Q: What does PBE+D3(BJ) give for zincblende gallium monoarsenide?
A: The cell volume V is 185.4 Å³ and the number of atoms in the cell is 8.

Task: estimate the PBEsol result for TaCo2 (space group Fd-3m).
Answer: cell volume V (Z = 8) 292.5 Å³

Q: What does r2SCAN+rVV10 give for RbI2F (space group P4/mmm)?
A: The cell volume V is 136.6 Å³, the number of atoms in the cell is 4 and the volume per atom is 34.16 Å³.

Q: What does MEAM (force field) give for VCo3 (space group I4/mmm) (remark: doubtful: it relaxed to a cell whose proportions differ from the given one's by over 8%)?
A: The cell volume V (8 atoms) is 89.38 Å³ and the volume per atom is 11.17 Å³.

Task: estimate the PET-MAD-S 1.6 (machine-learned potential) result for Sc2W (space group I4/mmm).
Answer: cell volume V (Z = 2) 124.3 Å³

Q: What does optB86b-vdW give for Sn4TeSe3 (space group Pm)?
A: The cell volume V is 227.1 Å³, the number of formula units Z is 1 and the volume per atom is 28.39 Å³.

Task: estimate the r2SCAN result for BaSrMg2F8 (space group I-4).
Answer: cell volume V 366.2 Å³ and number of formula units Z 2

Q: What does MACE-MPA-0 (machine-learned potential) give for AuNiSn2 (space group P-31m)?
A: The cell volume V is 248.4 Å³ and the number of atoms in the cell is 12.

Task: estimate the PBEsol result for zincblende cadmium(II) selenide.
Answer: cell volume V 225.0 Å³ and number of formula units Z 4

Task: estimate the r2SCAN+U result for Li3NiFeSc3O8 (space group R-3m).
Answer: cell volume V (hexagonal axes, Z = 3) 477.1 Å³ and volume per atom 9.940 Å³

Q: What does PET-MAD-S 1.6 (machine-learned potential) give for Ta2NbC3 (space group Immm)?
A: The cell volume V (12 atoms) is 134.0 Å³.

Task: estimate the HSE06 result for GdLa2O4Cl (space group P4/mmm).
Answer: cell volume V 150.0 Å³ and number of formula units Z 1

Q: What does r2SCAN+rVV10 give for WV3S6Te2 (space group P3m1)?
A: The cell volume V (Z = 1) is 235.4 Å³.

Q: What does PBEsol give for W3Ti (space group Pm-3n)?
A: The cell volume V is 126.7 Å³, the number of formula units Z is 2 and the volume per atom is 15.83 Å³.

Q: What does LDA give for InBSb2 (space group Pmma)?
A: The cell volume V (8 atoms) is 199.3 Å³ and the volume per atom is 24.91 Å³.

Task: estimate the SevenNet-l3i5 (machine-learned potential) result for LaPdMgGa2 (space group F222).
Answer: cell volume V 419.7 Å³ and number of atoms in the cell 20

Q: What does WC give for Cd2Zn2STe3 (space group R3m)?
A: The cell volume V (hexagonal axes) is 679.7 Å³ and the number of formula units Z is 3.

Task: estimate the r2SCAN result for Ba2MnO3 (space group C2/c).
Answer: cell volume V (48 atoms) 836.6 Å³ and volume per atom 17.43 Å³

Q: What does r2SCAN+U give for K2Be3Mn2F12 (space group P213)?
A: The cell volume V is 1037 Å³ and the number of atoms in the cell is 76.

Q: What does PBEsol give for Al3PAs2 (space group P3m1)?
A: The cell volume V (Z = 1) is 132.7 Å³ and the volume per atom is 22.12 Å³.

Task: estimate the PBEsol result for Ga3AlPSb3 (space group Pmm2).
Answer: cell volume V 210.7 Å³ and number of formula units Z 1

Task: estimate the r2SCAN+U result for Cu11O2(AsO4)6 (space group P-1).
Answer: cell volume V (Z = 1) 488.9 Å³

Q: What does SevenNet-l3i5 (machine-learned potential) give for Cd2Zn2S3Se (space group Cm)?
A: The cell volume V is 384.8 Å³ and the number of formula units Z is 2.

Q: What does r2SCAN+rVV10 give for Ag2ScAlSe4 (space group I-4)?
A: The cell volume V is 412.0 Å³ and the number of atoms in the cell is 16.